When RhPdNi₂Ge₂ (rhodium palladium nickel germanide) [P4mm, tetragonal] is calculated with r²SCAN, the lattice parameter a is 3.560 Å, the c-axis lattice parameter is 6.240 Å, the crystallographic density D_x is 9.908 g cm⁻³, the average nearest-neighbor distance is 2.392 Å, the smallest first-neighbour distance of germanium is 2.366 Å and the first-shell Ge bond distance (max.) is 2.608 Å. We ran r2SCAN+SOC on an Ir substitutional on Cu in Cu-Al compound Cu₂Al₃ [P3̄m1, trigonal] (1 in 12) and found that its electronic density of states near the Fermi level (within about 0.4 eV) is 0.243 states/eV per atom. We ran r2SCAN+D4 on the Li-Pt-Bi compound LiPt₂Bi₄ [R3̄m, rhombohedral] and found that its interlayer slip barrier per unit area is 10.95 meV/Å^2 and its interlayer sliding barrier (at the harder gap if there are two) is 10.95 meV/Å^2. We ran r2SCAN+rVV10 on amorphous Zn₀.₆₆Hf₀.₁₇Sn₀.₁₇O₁.₃₄ (remark: a learned potential made the glass) and found that its mass density ρ_m is 6.80 g cm⁻³. When the La-Pd-Ga compound LaPdGa₃ [I4̄m2, tetragonal] is calculated with r²SCAN, the imaginary part of the interband dielectric function at 0.5 eV is 41, the imaginary part of the interband dielectric function at 0.75 eV is 38, the imaginary part of the interband dielectric function at 1 eV is 27, the imaginary part of the interband dielectric function at 1.25 eV is 20, the imaginary part of the interband dielectric function at 1.5 eV is 20 and the imaginary part of the interband dielectric function at 2 eV is 18. We ran r²SCAN on the Mg-Ta-Pt compound Mg₂TaPt₉ [P4/mmm, tetragonal] and found that its Drude plasma frequency is 4.12 eV, its rms electron group velocity at E_F is 3.63 ×10⁵ m/s, its λ × ρ_0 is 11.8 ×10⁻¹⁶ Ω m², its ħω_p,min is 3.67 eV, its largest intraband plasma frequency is 4.33 eV and its best-axis ρλ is 10.5 ×10⁻¹⁶ Ω m². When the Y-Pd-In compound YPdIn₆ [P4/mmm, tetragonal] is calculated with r²SCAN, the electric field gradient V_zz at Y is 4.35 ×10²¹ V/m² and the electric field gradient asymmetry η at the yttrium nucleus is 0.00. When Mn₂CoGe (manganese cobalt germanide) [P4/mmm, tetragonal] is calculated with optPBE-vdW (remark: without LO-TO splitting), the top zone-centre optical mode is 298 cm-1.